First-principles data

[MACE-MPA-0 (machine-learned potential)] Ca4WSnO8 in P4/mmm, tetragonal: volume = 14.0 Å³/atom